Calculated properties

[r2SCAN] BiCu2O4 in I4_1/a, No. 88: vibrational contribution to the entropy at 50 K = 14.0 J/(mol K), vibrational contribution to the entropy at 100 K = 44.8 J/(mol K), vibrational contribution to the entropy at 200 K = 107.1 J/(mol K), vibrational contribution to the entropy at 298 K = 158.2 J/(mol K), vibrational contribution to the entropy at 600 K = 266.7 J/(mol K), vibrational contribution to the entropy at 1000 K = 352.8 J/(mol K)